formula  space group  theory  energy lowering from the trial's own spin structure to the most stable one found, whether collinear or non-collinear [meV per magnetic atom]  energy gain of noncollinear order at fixed geometry [meV per magnetic atom]  ∠(S$_i$, S$_j$) for the closest spins that are neither parallel nor antiparallel [deg]  E(lowest collinear) − E(noncollinear) [meV per magnetic atom]  energy lowering from the most stable planar or collinear to a non-coplanar spin structure [meV per magnetic atom]  E$_{FM}$ − E$_{min}$ (minimum over collinear and non-collinear orders) [meV per magnetic atom]
FeRhO$_3$  P6$_3$/mmc  r2SCAN+U  18.0  22.5  120  18.0  0.0  282
Cu4Fe2O5  Pc  r2SCAN+U  13.7  10.0  120  13.7  0.0  178